DFT results

[r²SCAN] ScAlCO in No. 156: formation energy = -1.9 eV per atom
[HSE06] rutile SnO2 in P42/mnm: formation energy = -1.7 eV per atom [lab value: formation enthalpy = -138.1 kcal/mol (291 K)]
[PET-MAD-S 1.6 (machine-learned potential)] pyrite-type ZnSe2 in No. 205: formation energy = -0.4 eV per atom
[SevenNet-l3i5 (machine-learned potential)] FeCo2Si6 in No. 164: formation energy = -0.5 eV per atom
[rev-vdW-DF2] rhombohedral Bi2Se3 in No. 166: formation energy = -0.4 eV per atom [lab value: formation enthalpy = -33.9 kcal/mol (298 K, vapour pressure)]
[r²SCAN] Th3CdC in No. 221: formation energy = -0.2 eV per atom
[r2SCAN+rVV10] KZrSnF7 in No. 63: formation energy = -3.4 eV per atom
[r2SCAN+rVV10] KPb2SbTe4 in No. 12: formation energy = -0.5 eV per atom
[GGA-PBE] RbSbCl6 in No. 15: formation energy = -1.1 eV per atom
[r2SCAN+rVV10] RbKO in Pnma: formation energy = -1.2 eV per atom
[r2SCAN+U] Fe3(PO4)2 in No. 61: formation energy = -2.1 eV per atom
[HSE06] NaHf2NF6 in No. 12: formation energy = -3.3 eV per atom
[r²SCAN] CaP2O4F4 in No. 15: formation energy = -2.9 eV per atom
[PET-OMAD-S (machine-learned potential)] CaMgC4 in No. 8: formation energy = 0.3 eV per atom
[r²SCAN] HgTa2O6 in No. 136: formation energy = -2.5 eV per atom
[HSE06] AgBaSF in P4/nmm: formation energy = -2.2 eV per atom
[r2SCAN+rVV10] Cu13Ti5Se16 in No. 82: formation energy = -0.7 eV per atom
[r2SCAN+D4] NH4P in No. 14: formation energy = -0.2 eV per atom
[PET-OMAD-S (machine-learned potential)] Pt6ZnSn in No. 225: formation energy = -0.4 eV per atom
[r2SCAN+rVV10] MnPO3F in No. 186: formation energy = -2.5 eV per atom
[r²SCAN] Pr2OSe2 in No. 14: formation energy = -2.7 eV per atom
[GGA-PBEsol] PtCuBe2 in Fm-3m: formation energy = -0.5 eV per atom
[GGA-PBE] RbAgZn in No. 129: formation energy = 0.0 eV per atom
[r2SCAN+rVV10] Bi4Au2O9 in No. 114: formation energy = -1.0 eV per atom
[r2SCAN+rVV10] Cd2SeBr2 in No. 166: formation energy = -0.9 eV per atom
[r2SCAN+rVV10] LiZnAuO2 in No. 160: formation energy = -1.2 eV per atom
[r2SCAN+rVV10] ZrSe3 in No. 11: formation energy = -1.2 eV per atom
[r2SCAN+rVV10] IrTlGe in P4/nmm: formation energy = -0.1 eV per atom
[r2SCAN+rVV10] RbCu3O4 in P4/mmm: formation energy = -0.9 eV per atom
[r²SCAN] NaYPb in No. 216: formation energy = -0.4 eV per atom
[r²SCAN] ScCmO3 in No. 62: formation energy = -3.7 eV per atom
[r²SCAN] YNi2ScO6 in No. 146: formation energy = -2.4 eV per atom